Computed values

NaHf$_2$N$_3$ (Cmcm) by HSE06 → calculated smallest direct band-gap energy E$_g$,dir 1.63 eV, ρ 8.04 g/cc
Rb$_2$MgMnF$_6$ (Fm$\bar{3}$m) by HSE06 → calculated smallest direct band-gap energy E$_g$,dir 6.08 eV
TlNO3 (Pnma) by HSE06 → calculated smallest direct band-gap energy E$_g$,dir 4.59 eV
VSO$_4$ (Cmcm) by r²SCAN → calculated smallest direct band-gap energy E$_g$,dir 2.50 eV
I$_2$O$_5$ (P2$_1$) by HSE06 → calculated smallest direct band-gap energy E$_g$,dir 3.93 eV
Cs$_2$HfSe$_3$ (Cmcm) by HSE06 → calculated smallest direct band-gap energy E$_g$,dir 2.38 eV
LiBaP (P$\bar{6}$m2) by HSE06 → calculated smallest direct band-gap energy E$_g$,dir 1.36 eV
LuTaO$_4$ (P2$_1$) by r2SCANh → calculated smallest direct band-gap energy E$_g$,dir 5.13 eV, ρ 10.43 g/cc, ΔE vs. competing phases 60 meV per atom [experimental value: LuTaO4 (phase not stated): density 9.75 g/cm³]